Calculated properties

* Cu<sub>2</sub>Se<sub>3</sub>S (Pm, no. 6): r²SCAN (ρλ)_max (worst transport axis) 17.0 ×10⁻¹⁶ Ω m²
* Sr<sub>2</sub>RhTaO<sub>6</sub> (I4/m, no. 87), Ta<sub>Rh</sub> center: r2SCAN with HSE06 band edges (remark: further charges may be stable) free-to-bound emission linewidth at 300 K (hole capture in charge state +1) 0.63 eV
* MgCdZnAs2 (P21/m): r2SCAN+rVV10 enthalpy of formation -0.37 eV/atom
* HfCu<sub>8</sub>In<sub>3</sub> (Cm, no. 8), Ag<sub>In</sub> center (next to 12 Cu, 3 Hf and 1 In), substituted fraction x = 1/9: optPBE-vdW DOS within ~0.4 eV of E<sub>F</sub> 0.252 states/eV per atom
* rock-salt magnesium oxide, H<sub>i</sub> center: r2SCAN with HSE06 band edges ZPL position for hole capture by a center of charge -1 4.37 eV, mean phonon energy of the q → q + 1 hole-capture transition with q = -1 66 meV, PL peak position for radiative hole capture by the -1 charge state 2.70 eV
* FePd<sub>2</sub>Cu (P4/mmm, no. 123), -1.5% strain applied along the [001] axis: r2SCAN+rVV10 atomic volume 13.3 Å³/atom
* Ba<sub>4</sub>Hf<sub>3</sub>S<sub>10</sub> (I4/mmm, no. 139): r2SCAN+rVV10 bulk modulus B<sub>0</sub> 72 GPa
* GeSb<sub>2</sub>Se<sub>4</sub> (R-3m, no. 166), -2.25% strain applied along the [0001] axis: r2SCAN+rVV10 (remark: without LO-TO splitting) ω<sub>max</sub>(Γ) 209 1/cm
* Mg<sub>4</sub>NiO<sub>5</sub> (C2/m, no. 12): r2SCAN+U root-mean-square displacement of Mg along one axis at 298 K 0.063 Å, root-mean-square displacement of Ni along one axis at 298 K 0.058 Å, root-mean-square displacement of O along one axis at 298 K 0.063 Å
* Pt dopant on the interfacial W site of the WSi<sub>2</sub>(110)/Si(111) contact, sheet concentration of 1.95×10¹⁴ atoms/cm²: r²SCAN (remark: another sort of site lies lower; the contact is strongly strained; a lone dopant may differ; an idealized interface; this method failed its lab check) energy change on moving the impurity from the main interface site to a substitutional site in the silicon interior 0.65 eV, impurity energy on the Si sublattice in the first atomic plane of WSi<sub>2</sub>, referenced to the principal interfacial site -1.27 eV, energy at the W site in the second atomic layer of WSi<sub>2</sub> relative to the main interface site 0.00 eV, site energy when replacing tungsten in the interior of WSi<sub>2</sub>, with the main interface site taken as zero 1.87 eV
* rhombohedral Bi<sub>2</sub>Se<sub>3</sub>(0001)/cubic ZrO<sub>2</sub>(111) interface: r2SCAN+rVV10 ideal work of separation 0.29 J/m2, d<sub>min</sub> (film–substrate) 3.11 Å, interface dipole -0.09 eV
* Pt<sub>3</sub>P<sub>2</sub>S<sub>8</sub> (P-3m1, no. 164): r2SCAN+rVV10 enthalpy of formation -0.35 eV/atom
* Mo<sub>2</sub>NCl<sub>8</sub> (P2/c, no. 13): r2SCAN+U+rVV10 atomic volume 24.9 Å³/atom
* NH<sub>4</sub>FeCl<sub>4</sub> (I4<sub>1</sub>/a, no. 88): r2SCAN+U+rVV10 enthalpy of formation -0.84 eV/atom
* Sr<sub>2</sub>IrH<sub>5</sub> (I4mm, no. 107), +3.6% strain applied along the [001] axis: GGA-PBEsol lowest q = 0 optical phonon frequency ν<sub>opt</sub> (minus sign if imaginary) 109.9 1/cm
* Mg<sub>5</sub>Ag<sub>5</sub>Ga<sub>2</sub> (C2/m, no. 12): r²SCAN hyperbolic bandwidth 0.00 eV, interband ε<sub>2</sub> averaged over 800–2500 nm 54